{"formula": "thallium copper zirconium sulfide TlCuZrS3", "sg": "#63", "xc": "BSE on r²SCAN", "linear dichroism at the S 1s absorption edge [Mb]": 0.17, "energy of the first S K-edge peak below the conduction band minimum (BSE) [eV]": -0.4}